Crystal; Space group; Method; Result
Au₅Zn₃; P4/mmm, tetragonal; HSE06; "unit-cell volume 130.4 Å³; number of atoms in the cell 8"
Zr₂Cu₃AgSn₄; C222, orthorhombic; PBEsol; "unit cell volume 383.0 Å³; number of atoms in the cell 20; volume per atom 19.15 Å³"
Pb3O4; P21/c; rVV10; unit cell volume (14 atoms) 266.5 Å³
Ga₇P₂N₄Sb; R3m, rhombohedral; r2SCAN; cell volume V (hexagonal axes, Z = 3) 681.5 Å³
gamma′-Ni3Al; Pm-3m; vdW-DF2; unit-cell volume (Z = 1) 48.24 Å³
BaAlInPo₄; P422, tetragonal; r2SCAN; "cell volume V 558.7 Å³; number of atoms in the cell 14; volume per atom 39.91 Å³"
VTaC2; P-6; PBE; volume of the conventional unit cell (Z = 3) 132.5 Å³
GeTeCl₂; Pnna, orthorhombic; r2SCAN+rVV10; "unit-cell volume 506.2 Å³; number of formula units Z 4"
MgSn₃Te₄; R3m, rhombohedral; r2SCAN+rVV10; "cell volume (hexagonal axes, Z = 3) 792.0 Å³; volume per atom 33.00 Å³"
Cu₁₁O₃; Cmme, orthorhombic; r2SCAN; "cell volume V (112 atoms) 1370 Å³; volume per atom 12.23 Å³"
NaSr₃LaTi₅O₁₅; I4̄2m, tetragonal; r2SCAN; "cell volume (Z = 4) 1177 Å³; volume per atom 11.77 Å³"
YCu₄Hg; F4̄3m, cubic; r2SCAN; volume of the conventional unit cell (24 atoms) 365.5 Å³
Tl₂Cu₂SnSe₄; C222, orthorhombic; HSE06; unit cell volume (Z = 2) 482.8 Å³
ordered GaAs₀.₂Sb₀.₈; Cm, monoclinic; r2SCAN; unit cell volume (20 atoms) 550.8 Å³
Ti2Al2CN; Imm2; HSE06; "unit cell volume 144.7 Å³; number of formula units Z 2"
Fe₇Ga₅BSi₂; Pmma, orthorhombic; PBE; unit cell volume (Z = 2) 349.8 Å³
malayaite (CaSnSiO₅); -; optB88-vdW; "unit-cell volume 397.4 Å³; number of atoms in the cell 32; volume per atom 12.42 Å³"
Gd(OH)3; P63/m; r2SCAN+rVV10; "unit cell volume 123.5 Å³; number of atoms in the cell 14"
Sc₂AlP₃; C222, orthorhombic; HSE06; volume of the conventional unit cell (Z = 4) 579.4 Å³
CoPd; Fd3̄m, cubic; PET-OMat-S (machine-learned potential); "cell volume V 428.0 Å³; number of atoms in the cell 32"
Mn; Pm-3n; HSE06; "unit cell volume 82.02 Å³; number of atoms in the cell 8"
TaNiCuAl; F-43m; WC; "volume of the conventional unit cell 214.1 Å³; number of formula units Z 4"
spinel CdCr2O4; Fd-3m; r2SCAN+rVV10; "conventional cell volume (Z = 8) 632.2 Å³; volume per atom 11.29 Å³"
hcp tungsten; -; PET-OMat-S (machine-learned potential); "unit cell volume 33.14 Å³; number of atoms in the cell 2; volume per atom 16.57 Å³"